DFT results

DFT-LDA predicts that RuSi2 (Fm-3m) has a unit cell volume of 176.1 Å³ and a number of formula units Z of 4.